DFT results

Calculations on Mg2RhZn6 in P-3m1 with r²SCAN yield an optical absorption per unit volume of a small spherical particle in water between 400 and 700 nm of 14 μm²/μm³ and an optical absorption per unit volume of a small spherical particle in water between 700 and 1350 nm of 2.8 μm²/μm³.
Calculations on MgZn2Ga2 in I4/mmm with r²SCAN yield an optical absorption per unit volume of a small spherical particle in water between 400 and 700 nm of 9.4 μm²/μm³ and an optical absorption per unit volume of a small spherical particle in water between 700 and 1350 nm of 4.4 μm²/μm³.
With r²SCAN, we obtain for Zr6AgIn5 in Cmmm an optical absorption per unit volume of a small spherical particle in water between 400 and 700 nm of 15 μm²/μm³ and an optical absorption per unit volume of a small spherical particle in water between 700 and 1350 nm of 7.2 μm²/μm³.
Calculations on Mg3Ag7Ga2 in I4/mmm with r²SCAN yield an optical absorption per unit volume of a small spherical particle in water between 400 and 700 nm of 17 μm²/μm³ and an optical absorption per unit volume of a small spherical particle in water between 700 and 1350 nm of 3.3 μm²/μm³.
With r²SCAN, we obtain for BaYAuSi3 in Fmmm an optical absorption per unit volume of a small spherical particle in water between 400 and 700 nm of 13 μm²/μm³ and an optical absorption per unit volume of a small spherical particle in water between 700 and 1350 nm of 5.1 μm²/μm³.
With r²SCAN, we obtain for Ba2AuZn3 in Fmmm an optical absorption per unit volume of a small spherical particle in water between 400 and 700 nm of 40 μm²/μm³ and an optical absorption per unit volume of a small spherical particle in water between 700 and 1350 nm of 5.6 μm²/μm³.
Calculations on Nb2V3Ru in R-3m with r²SCAN yield an optical absorption per unit volume of a small spherical particle in water between 400 and 700 nm of 8.9 μm²/μm³ and an optical absorption per unit volume of a small spherical particle in water between 700 and 1350 nm of 2.9 μm²/μm³.
Calculations on LaCu2Ga2 in I4/mmm with r²SCAN yield an optical absorption per unit volume of a small spherical particle in water between 400 and 700 nm of 22 μm²/μm³ and an optical absorption per unit volume of a small spherical particle in water between 700 and 1350 nm of 4.9 μm²/μm³.